Computed values

## LiNpSb2O8 (Cmmm)
HSE06 results
calculated minimum direct band gap: 3.25 eV

## YSnF7 (P2_1)
r²SCAN results
mean Bader basin volume V_Bader of Y: 11.8 Å^3
mean Bader basin volume V_Bader of Sn: 9.2 Å^3
mean Bader basin volume V_Bader of F: 15.4 Å^3

## LaMg3Ga2 (Immm)
r²SCAN results
number of electrons in occupied 5d states per La atom: 2.5
lanthanum 5d band centre (filled states only, Fermi level at zero): -2.04 eV
number of electrons in occupied 4f states per La atom: 0.1
lanthanum 4f band centre (filled states only, Fermi level at zero): -1.33 eV
number of electrons in occupied 4s states per Ga atom: 1.4
gallium 4s band centre (filled states only, Fermi level at zero): -6.45 eV

## Fe3O2(PO4)2 (P21/c)
HSE06 results
calculated band-gap energy: 2.09 eV

## AgGaCr2O8·2H2O (P-1)
r²SCAN results
principal component of the electric field gradient at the silver site: 7.77 ×10²¹ V/m²
electric field gradient asymmetry η at the silver nucleus: 0.72
principal component of the electric field gradient at the gallium site: 0.77 ×10²¹ V/m²
electric field gradient asymmetry η at the gallium nucleus: 0.77
absolute value of the nuclear quadrupole coupling constant of gallium: 3.17 MHz
highest pure quadrupole resonance frequency of gallium: 1.74 MHz

## Li3LaSe3 (R-3)
r²SCAN results
V/N: 24.1 Å3/atom

## Pd2SnO6 (C2/m), at 600 K
r2SCAN+rVV10 results
median phonon group velocity (heat-carrying modes, minimum-κ direction): 1.3 km s⁻¹
τ_median of heat carriers along the axis of smallest κ: 20 ps

## KTlCaCl4 (I4mm)
r2SCAN+rVV10 results
enthalpy of formation: -2.16 eV per atom

## La5Ge3N9 (Aea2)
HSE06 results
calculated band-gap energy: 3.13 eV

## Ta14NbAl (Cmmm)
r²SCAN results
imaginary part of the interband dielectric function at 0.5 eV: 131
imaginary part of the interband dielectric function at 0.75 eV: 60
imaginary part of the interband dielectric function at 1 eV: 37
imaginary part of the interband dielectric function at 1.25 eV: 28
imaginary part of the interband dielectric function at 1.5 eV: 23
imaginary part of the interband dielectric function at 2 eV: 14

## Cs3Au2I7 (I4/mmm)
r2SCAN+rVV10 results
number of electrons in occupied 5p states per Cs atom: 6.0
cesium 5p band centre (filled states only, Fermi level at zero): -8.17 eV
number of electrons in occupied 5d states per Au atom: 9.5
gold 5d band centre (filled states only, Fermi level at zero): -4.04 eV
number of electrons in occupied 5p states per I atom: 5.4
iodine 5p band centre (filled states only, Fermi level at zero): -2.18 eV

## Ta3MoO8 (I4/mmm)
HSE06 results
V/N: 10.1 Å3/atom

## Y2CrGaC (P4/mmm)
r2SCAN + spin-orbit coupling results
magnetocrystalline anisotropy constant: -0.35 MJ/m³
anisotropy energy E_ani: -0.21 meV per magnetic atom

## vanadyl molybdate (P4/n), (201) surface plane, top layer O, then O (out of VO2), VO (out of VO2) and O
r2SCAN+rVV10 results
change in distance of the outermost O atoms from the slab midplane on relaxation: -0.20 Å

## PZT 80/20 (Cm), N incorporated on the O sublattice, site 2a at 0.4 0 0.42
r2SCAN with HSE06 band edges results
ZPL (e⁻ capture at q = 0): 2.75 eV
E_rel (e⁻ capture at q = 0): 1.01 eV
average phonon energy for electron capture in charge state 0: 55 meV
classical energy barrier to non-radiative electron capture by the defect in charge state 0: 0.76 eV
luminescence peak if a centre of charge 0 captures an electron radiatively: 1.74 eV
PL band width W(300 K) for electron capture by the 0 state: 0.63 eV

## hafnium sesquioxide (C2/m)
r2SCAN+D3(BJ) results
electronic DOS in a window of about ±0.2 eV centered on the Fermi energy: 0.322 states/eV per atom

## VWPt2 (Cmmm)
optB86b-vdW results
calculated band-gap energy: 0.00 eV

## potassium cuprate(III) (Cmcm), at 600 K
r²SCAN results
50% quantile of the κL-weighted phonon frequency distribution for a 100 nm grain size: 167 cm-1
90% quantile of the κL-weighted phonon frequency distribution for a 100 nm grain size: 371 cm-1

## antiperovskite Sc3InN (Pm-3m)
r²SCAN results
highest phonon energy ħω_max: 61 meV

## monoclinic hafnium(IV) oxide (P2_1/c), F interstitial defect adjacent to S incorporated on the O sublattice
HSE06 results
remark: S_O–F_i can rearrange into a lower defect; F_i can rearrange into a lower defect
association energy (positive = bound) for Fermi energy at mid-gap: 0.54 eV
association energy (positive = bound) for Fermi energy at the conduction band edge: 0.42 eV

## SrHoSi4N7 (P6_3mc)
r2SCAN shifted to the HSE06 gap results
real part of the refractive index at 589 nm with the electric field perpendicular to c: 2.15
c-axis refractive index at 589 nm: 2.17

## Bi2HfF11 (Ibam)
r²SCAN results
absolute value of the nuclear quadrupole coupling constant of hafnium: 940 MHz
highest pure quadrupole resonance frequency of hafnium: 192 MHz

## V6MoIr (Amm2)
r²SCAN results
plasma frequency: 5.07 eV
square root of the mean-square Fermi velocity: 4.21 ×10⁵ m/s
figure of merit ρ0λ: 9.16 ×10⁻¹⁶ Ω m²
ħω_p,min: 4.57 eV
highest plasma frequency ωp in any direction: 5.82 eV
product of resistivity and electron mean free path along the most favourable axis: 7.21 ×10⁻¹⁶ Ω m²

## Lu(10-10) [P6_3/mmc] on top of Sn(101) [I4_1/amd]
r2SCAN+rVV10 results
W_sep: 2.55 J/m²
shortest interfacial contact distance: 3.00 Å
work function difference (Lu minus Sn): -0.56 eV

## ferrous dititanate (C2/c)
r2SCAN+U results
hole effective mass along b: 3.0 m_e
c-axis hole mass mh,c: 4.6 m_e

## Fm-3m BaTe(100) on Pnma SrGd2O4(001)
r2SCAN+rVV10 results
W_sep: 0.707 J/m²
shortest interfacial contact distance: 2.66 Å
interface dipole potential: -0.249 eV

## CaGaSb (Pnma)
r2SCAN+rVV10 results
K/G: 1.70
longitudinal sound velocity: 4.12 km s⁻¹
shear wave velocity: 2.37 km s⁻¹
average speed of sound: 2.63 km s⁻¹
characteristic Debye temperature Θ: 259 K
glass limit of κ_lat: 0.54 W/m·K

## MnPd3O6 (Cmmm), temperature: 300
HSE06 results
proportion of heat-carrying phonon scattering due to 4-phonon interactions at room temperature (Peierls-Boltzmann equation, HSE06 hybrid functional): 7.9 %
phonon mean free path at which the normalized cumulative κL reaches 0.5 (BTE with HSE06, T = 300 K): 116.3 nm

## calcium difluoride (Fm-3m), native F interstitial
HSE06 results
total magnetisation (charge state 0): 1 μB
total magnetisation (charge state -1): 0 μB

## AgVO3·H2O (Pnma), vacant H site, in the growth that favours it most
r2SCAN+rVV10 with HSE06 band edges results
remark: further charges may be stable
defect formation energy ΔHD,q (q = +1, EF = EV): 2.38 eV
defect formation energy ΔHD,q (q = 0, EF = EV): 1.52 eV
defect formation energy ΔHD,q (q = -1, EF = EV): 2.83 eV

## MnFe3Al4 (P4/mmm)
r²SCAN results
remark: without LO-TO splitting
ω_max(Γ): 348 cm-1

## SnPt2SeS2 (C2/m)
r²SCAN results
V/N: 21.1 Å3/atom